- Cd1 Cl2 O2 Pb2 [C2/m]: r2SCAN+rVV10 magnitude of e²qQ/h at the O site 0.810 MHz, highest nuclear quadrupole resonance frequency of oxygen 0.225 MHz, EFG V_zz (Cl) -2.09 ×10²¹ V/m², η_Q(Cl) 0.83, magnitude of e²qQ/h at the Cl site 4.13 MHz, highest nuclear quadrupole resonance frequency of chlorine 2.29 MHz
- Al1 Mg1 Zn1 [Imma]: r2SCAN magnitude of e²qQ/h at the Zn site 3.53 MHz, highest nuclear quadrupole resonance frequency of zinc 1.02 MHz, EFG V_zz (Al) 0.16 ×10²¹ V/m², η_Q(Al) 0.39, magnitude of e²qQ/h at the Al site 0.574 MHz, highest nuclear quadrupole resonance frequency of aluminum 0.167 MHz
- Ba1 Ge1 Pd3 [Imma]: r2SCAN magnitude of e²qQ/h at the Ge site 51.8 MHz, highest nuclear quadrupole resonance frequency of germanium 8.63 MHz
- Ba2Cu2FeO6 [C2/m]: r2SCAN+U magnitude of e²qQ/h at the Cu site 20.9 MHz, highest nuclear quadrupole resonance frequency of copper 12.0 MHz, EFG V_zz (Fe) -1.32 ×10²¹ V/m², η_Q(Fe) 0.24
- Sr3Ca3As4P2 [P-62m]: r2SCAN+rVV10 magnitude of e²qQ/h at the Ca site 1.14 MHz, highest nuclear quadrupole resonance frequency of calcium 0.245 MHz, EFG V_zz (As) 30.4 ×10²¹ V/m², η_Q(As) 0.00, magnitude of e²qQ/h at the As site 229 MHz, highest nuclear quadrupole resonance frequency of arsenic 114 MHz
- Ca2Rh3AlSi4 [P-4m2]: r2SCAN magnitude of e²qQ/h at the Al site 1.75 MHz, highest nuclear quadrupole resonance frequency of aluminum 0.525 MHz
- Ba2Mg4In3Al [P-4m2]: r2SCAN magnitude of e²qQ/h at the Al site 7.84 MHz, highest nuclear quadrupole resonance frequency of aluminum 2.35 MHz
- C₆H₅CuN₄O₂S [P2₁/c]: r2SCAN+rVV10 magnitude of e²qQ/h at the S site 35.4 MHz, highest nuclear quadrupole resonance frequency of sulfur 17.9 MHz
- Au1 Cs1 H3 N1 [C2/c]: r2SCAN magnitude of e²qQ/h at the N site 3.72 MHz, highest nuclear quadrupole resonance frequency of nitrogen 2.85 MHz
- La1 Sc1 Zn3 [Cmcm]: r2SCAN magnitude of e²qQ/h at the Sc site 6.45 MHz, highest nuclear quadrupole resonance frequency of scandium 1.36 MHz
- Eu2 K1 O6 Ta1 [C2/m]: r2SCAN magnitude of e²qQ/h at the Ta site 1676 MHz, highest nuclear quadrupole resonance frequency of tantalum 359 MHz
- As3 N1 Ti5 [P6₃/mcm]: r2SCAN magnitude of e²qQ/h at the N site 0.376 MHz, highest nuclear quadrupole resonance frequency of nitrogen 0.282 MHz
- Mg14ZnAl [P4/mmm]: r2SCAN magnitude of e²qQ/h at the Al site 1.33 MHz, highest nuclear quadrupole resonance frequency of aluminum 0.398 MHz
- Mo1 Nb1 Pd4 [Pmmm]: r2SCAN magnitude of e²qQ/h at the Mo site 0.776 MHz, highest nuclear quadrupole resonance frequency of molybdenum 0.230 MHz
- Ca1 In1 P1 [Pnma]: r2SCAN+rVV10 magnitude of e²qQ/h at the In site 191 MHz, highest nuclear quadrupole resonance frequency of indium 30.8 MHz, EFG V_zz (P) -4.95 ×10²¹ V/m², η_Q(P) 0.74
- As1 Ba1 Se2 [C2]: r2SCAN+rVV10 magnitude of e²qQ/h at the As site 139 MHz, highest nuclear quadrupole resonance frequency of arsenic 71.7 MHz